Simulation summary

1. cubic Cu(111) on orthorhombic Cd$_{2}$GeAs$_{4}$(100), coincidence cell 4: r2SCAN+rVV10 minimum distance across the interface d$_{min}$ 2.31 Å, interface dipole Δ 0.196 eV